Computed values

With r²SCAN, we obtain for BaNiS2 [P4/nmm] a density of 4.82 g/cm³. Experimentally, it has a density of 4.93 g/cm³ (tetragonal, single crystal, from cell volume, X-ray).
With r²SCAN and r²SCAN+rVV10, we obtain for Mg3CdTe4 [P-43m] a highest polar longitudinal frequency of 287 cm-1.
With r²SCAN, we obtain for HfTiMnRu [F-43m] a mean Bader basin volume (Hf) of 13.3 Å³, a mean Bader basin volume (Ti) of 10.0 Å³, a mean Bader basin volume (Mn) of 15.8 Å³ and a mean Bader basin volume (Ru) of 21.9 Å³.
Calculations on Zn₅In [Cmmm] with r²SCAN yield a states at the Fermi level per eV per atom of its element (Zn 3d) of 0.009, a states at the Fermi level per eV per atom of its element (In 5s) of 0.088 and a states at the Fermi level per eV per atom of its element (In 5p) of 0.39.
Calculations on LaRuIn [C2/m] with r²SCAN yield a field gradient Vzz (La) of -5.01 ×10²¹ V/m², a field gradient's asymmetry (La) of 0.72, a quadrupole coupling size (La) of 24.9 MHz, a highest NQR line (La) of 5.05 MHz, a field gradient Vzz (Ru) of 10.8 ×10²¹ V/m² and a field gradient's asymmetry (Ru) of 0.18.
With optB88-vdW, we obtain for AuSi₄As₂ [C2/m] a density of states within about 0.2 eV of the Fermi level of 0.283 states/eV per atom.
With r²SCAN+rVV10, we obtain for TlPbBr₂Cl [Cmcm] an electron mass (along a) of 0.25 m_e, an electron mass (along b) of 0.47 m_e and an electron mass (along c) of 2.3 m_e.
With r²SCAN+U, we obtain for CuMgFeTiO₅ [P2₁] a density of 4.45 g/cm³ and an energy above competing phases of 81 meV/atom.